We ran Stillinger-Weber (force field) on Cd3S2Se [Pmn2_1, #31] and found that its unit cell volume is 309.1 Å³ and its number of atoms in the cell is 12.